[r2SCAN] BaHfTe2 (Cmcm): density ρ = 6.32 g/cc, ΔE vs. competing phases = 86 meV per atom, E_coh = 4.61 eV/atom
[r2SCAN] Ca₃PtSi₃ (C2/m, no. 12): absorptive part of the interband relative permittivity at 0.5 eV = 26, absorptive part of the interband relative permittivity at 0.75 eV = 18, absorptive part of the interband relative permittivity at 1 eV = 14, absorptive part of the interband relative permittivity at 1.25 eV = 11, absorptive part of the interband relative permittivity at 1.5 eV = 12, absorptive part of the interband relative permittivity at 2 eV = 12
[r²SCAN+rVV10] C₁₄H₈N₂O₈ (P1̄, no. 2): shortest H–O distance = 1.01 Å, shortest C–H distance = 1.09 Å, shortest C–O distance = 1.21 Å, C–C nearest-neighbor distance = 1.39 Å, shortest C–N distance = 1.39 Å
[r²SCAN+rVV10] C14H12CoN2O10 (P-1): E_hull = 160 meV per atom, E_coh = 5.19 eV/atom, density ρ = 2.00 g/cc